AgAuF4 in I4/mcm, Au on Ag's site, in the growth that favours it most / r2SCAN with HSE06 band edges (remark: further charges may be stable) / defect formation enthalpy with the Fermi energy at midgap: 0.47 eV
ordered MgSn0.5Si0.5P2 in I-4, tetragonal, aluminum on the magnesium site, 2a site (0, 0, 0), most favorable growth conditions for the defect / r2SCAN with HSE06 band edges (remark: further charges may be stable) / defect formation enthalpy with the Fermi energy at midgap: 0.21 eV
AgNO3 in R3c, rhombohedral, oxygen-site vacancy, in equilibrium with the host's decomposition products / r2SCAN with HSE06 band edges (remark: further charges may be stable) / defect formation enthalpy with the Fermi energy at midgap: 1.18 eV
BiGaIr2S6 in P21/m, Ir vacancy, site 2e at 0.25 0.25 0.75, in the growth that favours it most / r2SCAN with HSE06 band edges / defect formation enthalpy with the Fermi energy at midgap: 1.08 eV
AgPSr in P63/mmc, hexagonal, silver self-interstitial, in the growth regime where the defect forms most readily / r2SCAN with HSE06 band edges (remark: further charges may be stable) / defect formation enthalpy with the Fermi energy at midgap: 2.46 eV
stannite Cu2GeS4Zn in I-42m, tetragonal, zinc antisite on the germanium site, in the growth regime where the defect forms most readily / r2SCAN with HSE06 band edges (remark: further charges may be stable) / defect formation enthalpy with the Fermi energy at midgap: 1.09 eV
Ga7Se10 in R32, rhombohedral, phosphorus on the selenium site, 18f site at (0.03, 0.47, 0.39), most favorable growth conditions for the defect / r2SCAN+rVV10 with HSE06 band edges / defect formation enthalpy with the Fermi energy at midgap: 0.61 eV
Au3Bi4Y3 in I-43d, cubic, samarium on the yttrium site, in the growth regime where the defect forms most readily / r2SCAN+rVV10 with HSE06 band edges / defect formation enthalpy with the Fermi energy at midgap: 0.06 eV
ordered AgSn0.5Ge0.5S2 in Pmn21, orthorhombic, indium on the tin site, in the growth regime where the defect forms most readily / r2SCAN with HSE06 band edges / defect formation enthalpy with the Fermi energy at midgap: 0.91 eV
C7Y4 in P21/c, monoclinic, yttrium-site vacancy, 4e position (0.12, 0.04, 0.38), grown under conditions most conducive to this defect / r2SCAN with HSE06 band edges / defect formation enthalpy with the Fermi energy at midgap: 4.50 eV
BiBrO2Sr in Cmcm, orthorhombic, bromine-site vacancy, in the growth regime where the defect forms most readily / r2SCAN with HSE06 band edges (remark: further charges may be stable) / defect formation enthalpy with the Fermi energy at midgap: 0.71 eV
BiCuO2 in P21/m, monoclinic, fluorine on the oxygen site, 2e position (0.12, 0.25, 0.7), grown under conditions most conducive to this defect / r2SCAN+rVV10 with HSE06 band edges / defect formation enthalpy with the Fermi energy at midgap: 0.68 eV
Ge2S4Si in P21/c, monoclinic, sulfur antisite on the silicon site, in the growth regime where the defect forms most readily / r2SCAN+rVV10 with HSE06 band edges / defect formation enthalpy with the Fermi energy at midgap: 2.63 eV
ordered CaMgGe0.5Si0.5 in P4mm, tetragonal, calcium antisite on the magnesium site, in the growth regime where the defect forms most readily / r2SCAN with HSE06 band edges / defect formation enthalpy with the Fermi energy at midgap: 0.66 eV
Mg2O8Ti3 in P63mc, hexagonal, oxygen self-interstitial, in the growth regime where the defect forms most readily / r2SCAN with HSE06 band edges (remark: further charges may be stable) / defect formation enthalpy with the Fermi energy at midgap: 2.76 eV
AsBaFMg in P4/nmm, tetragonal, oxygen on the fluorine site, in the growth regime where the defect forms most readily / r2SCAN with HSE06 band edges / defect formation enthalpy with the Fermi energy at midgap: 1.41 eV
AsGeSe in C2/m, monoclinic, antimony on the selenium site, in the growth regime where the defect forms most readily / r2SCAN+rVV10 with HSE06 band edges / defect formation enthalpy with the Fermi energy at midgap: 0.83 eV
ordered Cd0.5Zn0.5Se in R3m, rhombohedral, cobalt on the zinc site, in the growth regime where the defect forms most readily / r2SCAN+rVV10 with HSE06 band edges / defect formation enthalpy with the Fermi energy at midgap: 0.13 eV
NiAs-type MgTe in P63/mmc, interstitial Mg, in the growth that favours it most / r2SCAN+rVV10 with HSE06 band edges (remark: further charges may be stable) / defect formation enthalpy with the Fermi energy at midgap: 0.51 eV
BiScO4 in Cmmm, Cl on O's site, site 4g at 0.31 0 0, in equilibrium with the phases into which the crystal would decompose / r2SCAN with HSE06 band edges (remark: further charges may be stable) / defect formation enthalpy with the Fermi energy at midgap: 2.44 eV
chalcopyrite CdGeP2, germanium self-interstitial, in the growth regime where the defect forms most readily / r2SCAN with HSE06 band edges (remark: further charges may be stable) / defect formation enthalpy with the Fermi energy at midgap: 3.39 eV
B5NaO9Pb in P21/c, monoclinic, iron on the sodium site, in the growth regime where the defect forms most readily / r2SCAN with HSE06 band edges / defect formation enthalpy with the Fermi energy at midgap: 1.21 eV
CsF4Sb in Pbam, orthorhombic, hydrogen in an interstitial position, in the growth regime where the defect forms most readily / r2SCAN with HSE06 band edges / defect formation enthalpy with the Fermi energy at midgap: 1.47 eV
MgMoO6Te in P21212, orthorhombic, fluorine on the oxygen site, growth environment most conducive to this defect, lattice site 4c (0.22, 0.67, 0.11) / r2SCAN+rVV10 with HSE06 band edges / defect formation enthalpy with the Fermi energy at midgap: 0.41 eV